crystal	space group	case	method	remark	result
ZnO	-	Ag-on-Zn substitution neighboring a missing O atom	HSE06	-	transition level above valence band (+2/+1) 0.24 eV; transition level below conduction band (+2/+1) 2.29 eV; transition level above valence band (+1/-1) 1.64 eV; transition level below conduction band (+1/-1) 0.89 eV
monoclinic InAl₃N₄	Cm	H interstitial	DD-RSH-CAM	-	transition level above valence band (+1/-1) 3.17 eV; transition level below conduction band (+1/-1) 0.92 eV
orthorhombic CdAsP	I2₁2₁2₁	S-on-P substitution	r2SCAN with HSE06 band edges	-	transition level above valence band (+1/0) 1.13 eV; transition level below conduction band (+1/0) 0.02 eV
monoclinic Sr₂Ti₃O₈	C2/m	N-on-O substitution, site multiplicity 4, Wyckoff letter i, coordinates 0.09, 0, 0.4	r2SCAN with HSE06 band edges	-	transition level above valence band (+3/+2) 1.42 eV; transition level below conduction band (+3/+2) 3.08 eV
monoclinic Y(CN₂)F	P2₁/m	missing F atom	DD-RSH-CAM	-	transition level above valence band (+1/0) 4.66 eV; transition level below conduction band (+1/0) 1.08 eV; transition level above valence band (0/-1) 4.97 eV; transition level below conduction band (0/-1) 0.77 eV
rhombohedral K₄ZnAs₂	R3̄m	H interstitial	r2SCAN+rVV10 with HSE06 band edges	further charges may be stable	transition level above valence band (+1/-1) 0.94 eV; transition level below conduction band (+1/-1) 0.49 eV
trigonal Ca₃Cu₂Zn₂As₄	P3̄m1	Li-on-Zn substitution	r2SCAN with HSE06 band edges	Its formation energy is below zero at every Fermi level, so either the crystal takes up this defect in bulk, or a competing phase that would limit it isn't listed	transition level above valence band (0/-1) 0.01 eV; transition level below conduction band (0/-1) 0.66 eV
amorphous N₅₇.₁₄Si₄₂.₈₆	-	Cl-on-N substitution, mean value for the sites sampled	HSE06	this method failed its lab check in oxides; a learned potential made the glass	transition level above valence band (+2/+1) 2.09 eV; transition level below conduction band (+2/+1) 2.12 eV; transition level above valence band (+1/0) 1.02 eV; transition level below conduction band (+1/0) 3.19 eV; transition level above valence band (+2/0) 1.55 eV; transition level below conduction band (+2/0) 2.66 eV